First-principles data

Crystal, Space group, Functional, Remark, Result
rhombohedral KCmSe2, R-3m, r²SCAN+rVV10, -, energy above the ground-state hull 0.0 meV atom⁻¹; cohesive energy of the solid 4.56 eV/atom; mass density 6.20 g/cm3; total moment μ_tot 0.00 μB per formula unit; heat of formation with spin-orbit effects included -1.932 eV/atom
monoclinic LiCeIn2Br6, P2_1/c, r²SCAN+U, -, energy above the ground-state hull 35 meV atom⁻¹; mass density 4.35 g/cm3
trigonal NaLiHfBr6, P-31c, r²SCAN+rVV10, -, energy above the ground-state hull 8 meV atom⁻¹; cohesive energy of the solid 3.71 eV/atom; mass density 4.52 g/cm3; heat of formation with spin-orbit effects included -1.669 eV/atom
monoclinic LaPuN2I, P2_1/m, r2SCAN meta-GGA, -, energy above the ground-state hull 0.0 meV atom⁻¹; cohesive energy of the solid 5.28 eV/atom; mass density 7.31 g/cm3; heat of formation with spin-orbit effects included -1.694 eV/atom
cubic Cs3FeF6, Fm-3m, r²SCAN+U, -, energy above the ground-state hull 6 meV atom⁻¹; mass density 4.44 g/cm3
monoclinic Sr2SnTe2S2, P2_1/m, r²SCAN+rVV10, -, energy above the ground-state hull 85 meV atom⁻¹; cohesive energy of the solid 4.07 eV/atom; mass density 4.82 g/cm3; heat of formation with spin-orbit effects included -1.418 eV/atom
cubic Ra2EuMoO6, Fm-3m, r2SCAN meta-GGA, "One compound that might be among its lowest competing phases, Ra3Eu4O9 (structure by analogy, space group R3, with 16 atoms in its primitive cell), went uncalculated, so the energy above the hull may be too low", energy above the ground-state hull 0.0 meV atom⁻¹
OsBeSi, I4mm, r2SCAN meta-GGA, -, energy above the ground-state hull 7 meV atom⁻¹; cohesive energy of the solid 6.04 eV/atom; mass density 11.14 g/cm3; heat of formation with spin-orbit effects included -0.488 eV/atom
K2PuW3O12, R-3m, r2SCAN meta-GGA, -, energy above the ground-state hull 83 meV atom⁻¹; cohesive energy of the solid 5.99 eV/atom; mass density 6.06 g/cm3; heat of formation with spin-orbit effects included -2.496 eV/atom
Cs2RbOF, Cmcm, r²SCAN+rVV10, -, energy above the ground-state hull 47 meV atom⁻¹; cohesive energy of the solid 3.06 eV/atom; mass density 4.70 g/cm3
orthorhombic CaV2O4, C222_1, r²SCAN+U, -, energy above the ground-state hull 9 meV atom⁻¹; mass density 4.62 g/cm3
monoclinic CrSnO4, C2/m, r²SCAN+U, -, energy above the ground-state hull 80 meV atom⁻¹; mass density 5.99 g/cm3; heat of formation with spin-orbit effects included -1.938 eV/atom
rhombohedral LiAg2LaCl6, R3, r²SCAN+rVV10, -, energy above the ground-state hull 75 meV atom⁻¹; cohesive energy of the solid 3.77 eV/atom; mass density 3.90 g/cm3
C10H7BF2N2O2, P-1, r²SCAN+rVV10, -, energy above the ground-state hull 260 meV atom⁻¹; cohesive energy of the solid 5.38 eV/atom; mass density 1.68 g/cm3
trigonal NaLiTa2S4, P-3m1, r2SCAN meta-GGA, -, energy above the ground-state hull 1 meV atom⁻¹; cohesive energy of the solid 5.21 eV/atom; mass density 6.48 g/cm3; heat of formation with spin-orbit effects included -1.402 eV/atom
monoclinic RhSi3P3, P2_1, r2SCAN meta-GGA, -, energy above the ground-state hull 26 meV atom⁻¹; cohesive energy of the solid 4.70 eV/atom; mass density 4.00 g/cm3
monoclinic BiCrCl6, C2, r²SCAN+U+rVV10, -, energy above the ground-state hull 30 meV atom⁻¹; mass density 3.69 g/cm3; heat of formation with spin-orbit effects included -1.203 eV/atom
triclinic ZnInGaTeSe3, P1, r²SCAN+rVV10, -, energy above the ground-state hull 19 meV atom⁻¹; cohesive energy of the solid 3.23 eV/atom; mass density 5.37 g/cm3; heat of formation with spin-orbit effects included -0.661 eV/atom
KInSb, C2/m, r²SCAN+rVV10, -, energy above the ground-state hull 14 meV atom⁻¹; cohesive energy of the solid 2.61 eV/atom; mass density 4.29 g/cm3; heat of formation with spin-orbit effects included -0.489 eV/atom
C8H8BrNO2, P21/c, r²SCAN+rVV10, -, energy above the ground-state hull 284 meV atom⁻¹; cohesive energy of the solid 4.83 eV/atom; mass density 1.86 g/cm3
trigonal lithium hexafluorozirconate, -, r2SCAN meta-GGA, -, energy above the ground-state hull 0.0 meV atom⁻¹; cohesive energy of the solid 5.26 eV/atom; mass density 3.69 g/cm3
orthorhombic CeZn3, Cmcm, r2SCAN meta-GGA, -, energy above the ground-state hull 7 meV atom⁻¹; cohesive energy of the solid 2.43 eV/atom; mass density 7.25 g/cm3
monoclinic CaCuGe2O6, C2/c, r²SCAN+U, -, energy above the ground-state hull 58 meV atom⁻¹; mass density 4.35 g/cm3
orthorhombic Rb4Np3PuO12, Fmmm, r2SCAN meta-GGA, -, energy above the ground-state hull 49 meV atom⁻¹; cohesive energy of the solid 5.61 eV/atom; mass density 7.65 g/cm3; heat of formation with spin-orbit effects included -2.973 eV/atom